Crystal	Space group	Method	Result
W₂Mo₂SSe₇	Cm	GFN1-xTB (tight binding)	unit-cell volume 457.3 Å³; number of formula units Z 2
Al₂GeSiO₇	Cm	r2SCAN	conventional cell volume (22 atoms) 229.4 Å³
MgCu₃O₄	Cm	PBE	unit cell volume (Z = 2) 189.3 Å³
K6O(AsO4)Cl	F-43m	r2SCAN	volume of the conventional unit cell (Z = 4) 1218 Å³; volume per atom 23.43 Å³
CaAgRhH6	F-43m	MS2	cell volume V 340.6 Å³; number of atoms in the cell 36
La₅Rh₂Au₅	C2/m	r2SCAN	volume of the conventional unit cell (24 atoms) 608.4 Å³
CoCuPt₈	Cmmm	PBEsol	unit cell volume 285.5 Å³; number of atoms in the cell 20
Bi₁₂TiO₂₀	I23	r2SCAN	unit cell volume (66 atoms) 1067 Å³; volume per atom 16.16 Å³